Calculated properties

Compound	Symmetry	Case	Method	Remark	Result
Cs₄GeO₄	P1̄, #2	-	r²SCAN shifted to the HSE06 gap	-	refractive index at long wavelengths 1.74; electronic permittivity 3.02; refractive index at 589 nm 1.77; birefringence at long wavelengths 0.016; birefringence at 589 nm 0.019; Abbe number 35
MgIr₂B₂	I4/mmm, #139	-	r²SCAN	-	elastic constant (C11) 371 GPa; elastic constant (C12) 224 GPa; elastic constant (C13) 150 GPa; elastic constant (C33) 301 GPa; elastic constant (C44) 98.5 GPa; elastic constant (C66) 211 GPa
AgInSiSe₄	I4̄, #82	at a temperature of 300 K	r²SCAN+rVV10	-	cubic forces at classical thermal displacements percent of harmonic 19; four phonon percent of heat carrying phonons scattering 21; tunnelling percent of conductivity 5
CsCoAmSe3	Cmcm	-	r²SCAN+rVV10	-	states at the Fermi level 0.41 per eV per atom
Ba₂LaCu₃O₆	P4/mmm, #123	-	r²SCAN+U	-	nearest neighbours (Cu–O) 1.81 Å; nearest neighbours (La–O) 2.52 Å; nearest neighbours (Ba–O) 2.81 Å
Y₆Ni₂Te	Immm, #71	-	r²SCAN	-	calculated band gap 0.00 eV
K₂CuAgHf₂S₆	Amm2, #38	-	GGA-PBEsol	-	onset of strong absorption (10 per μm) 2.247 eV; reflectance at 589 nm 30.25 %; refractive index at 589 nm 3.406; extinction coefficient at 589 nm 0.346; refractive index at 193 nm 2.015; extinction coefficient at 193 nm 1.725
Mg₂Ta₂VO₈	C2/c, #15	-	r²SCAN+U	-	electron mass (at 25° from the normal to the ab plane) 2.6 m_e; electron mass (at 25° from a) 3.9 m_e; electron mass (along b) 9.7 m_e
V₄ZnC₂S	P6̄m2, #187	-	r²SCAN	-	mean interband ε2 from 800 to 2500 nm 40
Sn (100) [I4₁/amd]/Bi₂GeTe₄ (0001) [R3̄m] junction	-	-	r²SCAN+rVV10	this method failed a lab check: work of separation	work of separation 0.40 J/m²
BaMg₂Si₂O₇ (110)	C2/c, #15	outermost layer a half-occupied layer of O, subsurface O, from the bulk band edges	HSE	-	surface ionization energy 8.00 eV
Mg3ZnAl	C2/m	-	r²SCAN	-	shear modulus 18.6 GPa; Young's modulus 49.7 GPa; Poisson ratio 0.33; density 2.76 g/cm³; hydrostatic bulk modulus 49.6 GPa